{"formula": "trigonal Li2Y2Ge2Mo9O24", "sg": "P3m1, #156", "xc": "r²SCAN+rVV10", "formation energy [eV per atom]": -2.30}
{"formula": "tetragonal NbSnAs", "sg": "P4/nmm, #129", "xc": "PBEsol", "formation energy [eV per atom]": -0.17}
{"formula": "tetragonal TlCuTe", "sg": "P4/nmm, #129", "xc": "MS2", "remark": "doubtful: it includes the strain energy of another functional's geometry", "formation energy [eV per atom]": -0.08}
{"formula": "orthorhombic Ag2Nb(S2)(P2S6)", "sg": "Pnma, #62", "xc": "r²SCAN+D4", "formation energy [eV per atom]": -0.49}
{"formula": "cubic MoMnIrGe", "sg": "F-43m, #216", "xc": "r2SCAN", "remark": "doubtful", "formation energy [eV per atom]": -0.25}
{"formula": "monoclinic CaMgIn4O8", "sg": "Pm, #6", "xc": "r2SCAN", "formation energy [eV per atom]": -2.04}
{"formula": "cubic thallium(III) oxide (Tl2O3)", "sg": "Ia-3, #206", "xc": "revTPSS", "formation energy [eV per atom]": -0.68, "experiment": "formation enthalpy = -390 kJ/mol (298 K)"}
{"formula": "ZnInSbTe", "sg": "P3m1", "xc": "r2SCAN", "formation energy [eV per atom]": -0.29}
{"formula": "hexagonal Mg14MnCu", "sg": "P-6m2, #187", "xc": "r2SCAN", "formation energy [eV per atom]": 0.04}
{"formula": "BaTe2O7", "sg": "P212121", "xc": "r2SCAN", "formation energy [eV per atom]": -1.53}
{"formula": "triclinic PbBi5O7(NO3)4F", "sg": "P1, #1", "xc": "optB86b-vdW", "formation energy [eV per atom]": -0.95}
{"formula": "tetragonal CeCu2BiO2Se2", "sg": "P4mm, #99", "xc": "r2SCAN", "formation energy [eV per atom]": -1.43}
{"formula": "triclinic NbMoBr6Cl4", "sg": "P1, #1", "xc": "r²SCAN+U+rVV10", "formation energy [eV per atom]": -0.92}
{"formula": "rhombohedral K4Y3UTe8", "sg": "R-3m, #166", "xc": "r²SCAN+rVV10", "formation energy [eV per atom]": -1.56}
{"formula": "rhombohedral La2Te2S", "sg": "R-3m, #166", "xc": "r²SCAN+rVV10", "remark": "doubtful: it includes the strain energy of another functional's geometry", "formation energy [eV per atom]": -1.89}
{"formula": "tetragonal Ni2IrZn4", "sg": "I4/mmm, #139", "xc": "r2SCAN", "formation energy [eV per atom]": -0.24}
{"formula": "monoclinic La6SiAs2Se3", "sg": "C2/m, #12", "xc": "r²SCAN+rVV10", "formation energy [eV per atom]": -1.94}
{"formula": "hexagonal Mn3Ge", "sg": "P6_3/mmc, #194", "xc": "r2SCAN", "formation energy [eV per atom]": -0.12}
{"formula": "monoclinic MgCo2AsP", "sg": "Cm, #8", "xc": "r²SCAN+rVV10", "remark": "doubtful: it includes the strain energy of another functional's geometry", "formation energy [eV per atom]": -0.38}
{"formula": "CsCdRhF6", "sg": "Imma", "xc": "r2SCAN", "formation energy [eV per atom]": -2.35}
{"formula": "orthorhombic HgZnS2", "sg": "Pna2_1, #33", "xc": "LDA", "formation energy [eV per atom]": -0.60}
{"formula": "hexagonal Zr6CoSn2", "sg": "P-62m, #189", "xc": "r2SCAN", "formation energy [eV per atom]": -0.45}
{"formula": "La2Y3ScTe6", "sg": "C2/m", "xc": "HSE06", "formation energy [eV per atom]": -1.56}
{"formula": "trigonal CoCu2", "sg": "P-3m1, #164", "xc": "BLYP", "formation energy [eV per atom]": 0.10}
{"formula": "tetragonal Li2Ni5MnO8", "sg": "P4_2/mmc, #131", "xc": "r²SCAN+U", "formation energy [eV per atom]": -1.57}
{"formula": "LiIn", "sg": "Fd-3m", "xc": "r2SCAN", "formation energy [eV per atom]": -0.36}
{"formula": "NaAlHfO4", "sg": "I-4", "xc": "PBEsol", "formation energy [eV per atom]": -2.84}
{"formula": "periclase (magnesium oxide)", "xc": "HSE06", "formation energy [eV per atom]": -2.80, "experiment": "formation enthalpy = -601.7 kJ/mol (298.15 K, coarse-grained)"}
{"formula": "cubic LiCo2Ge", "sg": "Fm-3m, #225", "xc": "r2SCAN", "formation energy [eV per atom]": -0.07}
{"formula": "monoclinic W2TeS3", "sg": "Cm, #8", "xc": "r²SCAN+rVV10", "formation energy [eV per atom]": -0.68}
{"formula": "orthorhombic LaZr3N5", "sg": "Pnma, #62", "xc": "r2SCAN", "formation energy [eV per atom]": -1.63}
{"formula": "tetragonal Ba2Pt3InGa4", "sg": "P-4m2, #115", "xc": "r2SCAN", "formation energy [eV per atom]": -0.76}